HISS gives ZrPdSn (F-43m) a theoretical band gap by HISS of 0.61 eV and a theoretical excess of the least direct gap over the band gap by HISS of 1.02 eV.